formula & space group & theory & result \\
\hline
Br6K2NaU & P21/c & HSE06 hybrid DFT & maximum magnitude of the atomic-sphere moment μ(U) 2.78 μ_B \\
MgMn2Na2O6 & C2/m & HSE06 hybrid DFT & maximum magnitude of the atomic-sphere moment μ(Mn) 2.68 μ_B \\
TlBaMnCl5 & C2/c & HSE06 hybrid DFT & maximum magnitude of the atomic-sphere moment μ(Mn) 4.36 μ_B \\
Cd2Fe2O7 & Fd-3m & HSE06 hybrid DFT & maximum magnitude of the atomic-sphere moment μ(Fe) 2.81 μ_B \\